DFT results

Compound, Space group, Theory, Result
ordered CrSn1.5Ge0.5, "Amm2, No. 38", DFT-HSE06, unit cell volume 205.2 Å³; number of atoms in the cell 12; volume per atom 17.10 Å³
intermetallic Sr6IrCu, "C2/m, No. 12", r2SCAN+rVV10, unit cell volume (Z = 2) 677.8 Å³
NbI2Cl2, "Immm, No. 71", r2SCAN+rVV10, unit cell volume (20 atoms) 602.4 Å³; volume per atom 30.12 Å³
MoVS3Se, "P3m1, No. 156", rVV10, unit cell volume 113.2 Å³; number of atoms in the cell 6; volume per atom 18.86 Å³
Mg8Cd7Sn16GeP32, "P1, No. 1", HSEsol, unit cell volume (64 atoms) 1570 Å³
Mg4LaAl3, P4/mmm, DFT-PBEsol, unit cell volume (Z = 1) 189.1 Å³
Sc2In3YN6, C2/m, r2SCAN+D3(BJ), unit cell volume 297.8 Å³; number of formula units Z 2
barium cobalt oxide (Ba4CoO5), "Cmcm, No. 63", DFT-r2SCAN, unit cell volume (Z = 4) 769.2 Å³